Calculated properties

| Crystal | Space group | Functional | Result |
|---|---|---|---|
| calcium silver bismuth fluoride CaAgBiF₆ | No. 102 | r2SCAN + SOC | energy separation of the spin-split valence bands 18 meV; SOC-induced conduction-band spin splitting 50 meV; spin-splitting coefficient α for conduction electrons 0.35 eV Å |
| lithium scandium indium chloride LiScIn₂Cl₆ | No. 225 | r2SCAN + SOC | energy separation of the spin-split valence bands 0.00 meV; coefficient α of the SOC-induced valence-band spin splitting 0.00 eV Å; conduction-band spin-orbit splitting Δ_SO 0.006 eV; SOC-induced conduction-band spin splitting 0.00 meV; spin-splitting coefficient α for conduction electrons 0.00 eV Å |
| cesium strontium chloride CsSr₂Cl₅ | No. 71 | r2SCAN + SOC | energy separation of the spin-split valence bands 0.00 meV; coefficient α of the SOC-induced valence-band spin splitting 0.00 eV Å; SOC-induced conduction-band spin splitting 0.00 meV; spin-splitting coefficient α for conduction electrons 0.00 eV Å |
| SrGeN₂ | No. 14 | r2SCAN + SOC | energy separation of the spin-split valence bands 0.00 meV; coefficient α of the SOC-induced valence-band spin splitting 0.00 eV Å; SOC-induced conduction-band spin splitting 0.00 meV; spin-splitting coefficient α for conduction electrons 0.00 eV Å |